{"formula": "Sc2InSe", "sg": "P63/mmc, #194", "xc": "r²SCAN", "cell volume [Å³]": 180.2, "number of formula units Z": 2}